| compound | space group | case | method | remark | result |
|---|---|---|---|---|---|
| intermetallic LaY3Co2In2 | Cm, No. 8 | - | DFT-r2SCAN | - | shortest bond length from La to its first coordination sphere 2.492 Å; longest La–X distance (X = first-shell neighbor) 2.492 Å |
| NaCl-type MgSe | - | rhenium replacing magnesium, sublattice concentration 1/16 | DFT-PBEsol | - | net magnetic moment of the simulation cell (spin only) 0.998 Bohr magnetons; largest local magnetic moment (spin contribution) 0.803 Bohr magnetons |
| Au (0001) | R-3m, No. 166 | 7.1 Å thick layer | optPBE-vdW | - | electronic density of states near the Fermi level (within about 0.2 eV) 0.323 states/eV per atom |
| intermetallic Y3Rh2CuIn3 | P-62m, No. 189 | - | DFT-r2SCAN | - | mean atomic volume 21 Å3/atom |
| AlGa3Sb2As2 | P3m1, No. 156 | external pressure of 4 GPa | r²SCAN+D3(BJ) | doubtful: the gap is so narrow that the bands may be crossed or inverted | calculated band gap E_g 0.1 eV |
| Rb2PbHfS4 (rubidium lead hafnium sulfide) | C2/c, No. 15 | - | r²SCAN+rVV10 | - | Hf–S nearest-neighbor distance 2.50 Å; Pb–S nearest-neighbor distance 2.92 Å; Rb–S nearest-neighbor distance 3.24 Å |
| Ba2NpO5 (barium neptunium oxide) | C2/c, No. 15 | - | DFT-r2SCAN | - | largest atomic magnetic moment 0.98 Bohr magnetons; saturation magnetic polarisation J_s 0.00 T; FM stabilisation energy against the most favourable competing order -2 meV per magnetic atom |
| intermetallic TaFePt14 | P4/mmm, No. 123 | neutral antisite iron on the platinum sublattice (site 3 of 5), supercell size: 32 atoms | DFT-r2SCAN | - | electronic density of states near the Fermi level (within about 0.4 eV) 0.901 states/eV per atom; spin polarisation of the electronic states near the Fermi level -4.37 %; net magnetic moment of the simulation cell (spin only) 14.72 Bohr magnetons; largest local magnetic moment (spin contribution) 3.591 Bohr magnetons |
| intermetallic TaAgZn2 | P4/mmm, No. 123 | - | DFT-r2SCAN | - | ρ × λ (worst axis) 20.6 ×10⁻¹⁶ Ω m² |
| monoclinic LaTaO4 | P21/c, No. 14 | V_O migration, ion charge: -2, path: the easiest that leads in all three directions | r²SCAN on a learned potential's paths | - | activation energy for migration in all three dimensions 0.99 eV |
| Ba4Pd4LiAg3Zn4 | R3m, No. 160 | - | r²SCAN+D3(BJ)-ATM | - | electronic density of states near the Fermi level (within about 0.4 eV) 0.402 states/eV per atom; ΔH_mix relative to BaPdAgZn (R3m) and BaPdLiZn (R3m) -6.263 meV per atom |
| (NH4)2PdCl6 | Fm-3m | - | DFT-HSE06 | - | calculated minimum vertical gap between the valence and conduction bands 2.15 eV; calculated band gap in the presence of spin-orbit coupling 2.11 eV |
| rutile SnO2 | P42/mnm | F on O's site next to Sb on Sn's site | DFT-r2SCAN | - | E_bind for (F_O–Sb_Sn)^•• formed from F_O^• + Sb_Sn^• (isolated defects minus complex) -0.63 eV |
| intermetallic ErMn6Sn6 | P6/mmm, No. 191 | - | DFT-r2SCAN | - | V_zz(Mn) -3.93 ×10²¹ V/m²; EFG asymmetry parameter η at the Mn site 0.56; absolute value of eQV_zz/h at the manganese nucleus 31.3 MHz; highest pure quadrupole resonance frequency of manganese 8.91 MHz |
| CaAg4P2 | Cmmm | at 5 GPa | DFT-r2SCAN | - | lowest q = 0 optical phonon frequency ν_opt (minus sign if imaginary) 78.70 cm^-1 |
| Mg2Zn3Se4Te | R3m | - | DFT-r2SCAN | - | lowest q = 0 optical phonon frequency ν_opt (minus sign if imaginary) 29.21 cm^-1 |